First-principles data

Within r2SCAN meta-GGA, RbCN [Pmmn] is found to have a cell volume V of 157.8 Å³ and a number of formula units Z of 2. Within r2SCAN meta-GGA, YLi2Ga2 intermetallic [I4/mmm] is found to have a unit-cell volume of 183.7 Å³, a number of atoms in the cell of 10 and a volume per atom of 18.37 Å³. copper zinc aluminum sulfide (CuZn2AlS4) [I-42m] was studied in r²SCAN+rVV10, where its unit-cell volume (Z = 2) equals 300.2 Å³. tetradymite-type Hf2PTe2 [R-3m] was studied in r2SCAN meta-GGA, where its unit-cell volume (hexagonal axes) equals 385.1 Å³ and its number of formula units Z equals 3. Within PET-OMAD-S (machine-learned potential), Mn3Ir intermetallic [P63/mmc] is found to have a cell volume V of 89.99 Å³ and a number of formula units Z of 2. ScCoBC [Pmc21] was studied in DFT (PBEsol), where its cell volume (Z = 6) equals 257.7 Å³ and its volume per atom equals 10.74 Å³. dysprosium zirconium nitride (DyZr3N2) [P-3m1] was studied in r2SCAN meta-GGA, where its unit-cell volume equals 101.6 Å³, its number of atoms in the cell equals 6 and its volume per atom equals 16.94 Å³. Within HSE06+D3, C2H9N4O4As [Cc] is found to have a conventional cell volume (80 atoms) of 735.2 Å³.